Computed values

We ran r2SCAN with HSE06 band edges on a substitutional Li impurity at the Mg site (Li_Mg) in dimagnesium silicate (space group Fd-3m) (remark: further charges may be stable) and found that its (0/-) charge transition level above the VBM is 1.87 eV and its (0/-) charge transition level below the CBM is 5.11 eV.

When a substitutional N impurity at the O site (N_O) in monoclinic aluminum orthoniobate (site 4i at 0.36 0 0.3) is calculated with r2SCAN with HSE06 band edges, the (+/0) charge transition level above the VBM is 1.16 eV, the (+/0) charge transition level below the CBM is 3.95 eV, the (0/-) charge transition level above the VBM is 2.27 eV and the (0/-) charge transition level below the CBM is 2.85 eV.

When a Ga self-interstitial (Ga_i) in strontium gallate (space group P21/c) is calculated with HSE06, the (3+/+) charge transition level above the VBM is 2.96 eV and the (3+/+) charge transition level below the CBM is 1.61 eV.

We ran HSE06 on a substitutional Si impurity at the Ga site (Si_Ga) in ordered In0.25Ga0.75N (space group P3m1) (site 1b at 1/3 2/3 0.74) and found that its (+/0) charge transition level above the VBM is 1.84 eV and its (+/0) charge transition level below the CBM is 0.02 eV.

When a Cd vacancy (V_Cd) in Cd2Ge2As3P (space group C2) is calculated with HSE06 (remark: further charges may be stable), the (2+/0) charge transition level above the VBM is 0.07 eV, the (2+/0) charge transition level below the CBM is 0.74 eV, the (0/2-) charge transition level above the VBM is 0.11 eV and the (0/2-) charge transition level below the CBM is 0.70 eV.

We ran HSE06 on an Au interstitial defect (Au_i) in non-crystalline Hf33.33O66.67 (mean over sites) (remark: this method failed its lab check; a learned potential made the glass) and found that its (3+/2+) charge transition level above the VBM is 1.70 eV, its (3+/2+) charge transition level below the CBM is 3.96 eV, its (2+/+) charge transition level above the VBM is 1.22 eV, its (2+/+) charge transition level below the CBM is 4.44 eV, its (+/0) charge transition level above the VBM is 3.82 eV and its (+/0) charge transition level below the CBM is 1.83 eV.

We ran HSE06 on interstitial S in Mg2TeS (space group P3m1) (remark: further charges may be stable) and found that its (0/2-) charge transition level above the VBM is 1.32 eV and its (0/2-) charge transition level below the CBM is 1.08 eV.

When a substitutional Zr impurity at the Lu site (Zr_Lu) in sodium lutetium sulfide (space group R-3m) is calculated with HSE06 (remark: further charges may be stable), the (+/0) charge transition level above the VBM is 2.50 eV, the (+/0) charge transition level below the CBM is 0.78 eV, the (0/-) charge transition level above the VBM is 3.17 eV and the (0/-) charge transition level below the CBM is 0.11 eV.

We ran r2SCAN with HSE06 band edges on Al vacancy in ZnAl2S4 (space group Fd-3m) (remark: further charges may be stable) and found that its (2-/3-) charge transition level above the VBM is 1.88 eV and its (2-/3-) charge transition level below the CBM is 1.55 eV.

We ran r2SCAN on C on O's site next to interstitial K in α-quartz SiO2 (space group P3221) (remark: C_O–K_i(+3) may not be converged; C_O–K_i(+2) may not be converged; the host may rearrange around C_O–K_i(+3)) and found that its (3+/2+) charge transition level above the VBM is -0.01 eV.

We ran r2SCAN with HSE06 band edges on Ca on Ge's site in Ca2Ge3O8 (space group C2/m) (site 4h at 0 0.26 0.5) (remark: further charges may be stable) and found that its (-/2-) charge transition level above the VBM is 2.00 eV and its (-/2-) charge transition level below the CBM is 3.06 eV.

When a Mg antisite on the Cd site (Mg_Cd) in ordered Mg0.8Cd0.2S (space group I-4m2) is calculated with HSE06, the (2+/0) charge transition level above the VBM is 0.00 eV and the (2+/0) charge transition level below the CBM is 3.74 eV.

When interstitial H in BaSiO3 (space group R-3m) is calculated with r2SCAN with HSE06 band edges, the (+/-) charge transition level above the VBM is 3.17 eV and the (+/-) charge transition level below the CBM is 2.14 eV.

When La on Zr's site next to a vacancy of O in monoclinic ZrO2 (space group P21/c) is calculated with PBE0, the (2+/+) charge transition level above the VBM is 0.63 eV, the (+/0) charge transition level above the VBM is 4.32 eV, the (0/-) charge transition level above the VBM is 4.90 eV and the (-/2-) charge transition level above the VBM is 5.53 eV.

We ran r2SCAN on the Al-vacancy pair (Al_Zn–V_Zn) in zinc-blende ZnS (remark: the host may rearrange around Al_Zn–v_Zn(+1)) and found that its (+/-) charge transition level above the VBM is 0.14 eV.

We ran r2SCAN with HSE06 band edges on a substitutional Fe impurity at the Nb site (Fe_Nb) in gallium orthoniobate (space group C2/m) and found that its (+/0) charge transition level above the VBM is 1.26 eV, its (+/0) charge transition level below the CBM is 3.86 eV, its (0/-) charge transition level above the VBM is 2.19 eV, its (0/-) charge transition level below the CBM is 2.93 eV, its (-/2-) charge transition level above the VBM is 2.64 eV and its (-/2-) charge transition level below the CBM is 2.48 eV.

When the Ca-vacancy pair (Ca_Y–V_Y) in C-type yttrium sesquioxide is calculated with HSE06 (remark: Ca_Y–v_Y(-4) may not be converged), the (3-/4-) charge transition level above the VBM is 2.24 eV and the (3-/4-) charge transition level below the CBM is 3.41 eV.

When Br on Te's site in LaGaTe2 (space group P21/m) (site 2e at 0.7 0.25 0.42) is calculated with r2SCAN+rVV10 with HSE06 band edges, the (+/0) charge transition level above the VBM is 1.52 eV and the (+/0) charge transition level below the CBM is 0.00 eV.

We ran r2SCAN with HSE06 band edges on a Ge antisite on the Mg site (Ge_Mg) in double perovskite La2MgGeO6 and found that its (2+/0) charge transition level above the VBM is 4.32 eV, its (2+/0) charge transition level below the CBM is 1.67 eV, its (0/2-) charge transition level above the VBM is 5.55 eV and its (0/2-) charge transition level below the CBM is 0.45 eV.

We ran HSE06 on Bi on Ti's site in anatase TiO2 (space group I41/amd) and found that its (+/-) charge transition level above the VBM is 2.52 eV and its (+/-) charge transition level below the CBM is 1.15 eV.

We ran r2SCAN with HSE06 band edges on a F self-interstitial (F_i) in orthorhombic barium difluoride and found that its (+/0) charge transition level above the VBM is 0.99 eV, its (+/0) charge transition level below the CBM is 8.12 eV, its (0/-) charge transition level above the VBM is 2.25 eV and its (0/-) charge transition level below the CBM is 6.87 eV.

When the C-Zr pair (C_N–Zr_Al) in aluminium nitride is calculated with HSE06 (remark: at or just beyond a band edge in HSE06), the (-/2-) charge transition level above the VBM is 5.86 eV and the (-/2-) charge transition level below the CBM is -0.26 eV.

We ran HSE06 on an O vacancy (V_O) in α-trilithium borate (site 4e at 0.47 0.14 0.4) and found that its (-/2-) charge transition level above the VBM is 6.81 eV and its (-/2-) charge transition level below the CBM is 0.46 eV.

We ran HSE06 on K on Ba's site in BaSi7N10 (space group Pc) (remark: further charges may be stable) and found that its (0/-) charge transition level above the VBM is 0.66 eV and its (0/-) charge transition level below the CBM is 4.61 eV.